Calculated properties

With r2SCAN, we obtain for NiTi2NbN5 (No. 8) (remark: the magnetic order is undecided) a total magnetic moment of 2.00 μB/formula unit.

With r2SCAN, we obtain for NiSi3As (No. 164) a magnetic moment of 0.00 μB per formula unit.

With PBEsol, we obtain for full-Heusler Ni2MnSb a magnetic moment of 3.96 μB/formula unit.

With r2SCAN, we obtain for ScHfSn (No. 194) a total magnetic moment per formula unit of 0.6 μB.